Crystal, Symmetry, Theory, Width of hyperbolic range [eV], Mean interband ε2 from 800 to 2500 nm
ScRh3, #194, DFT (r2SCAN), 0.00, 51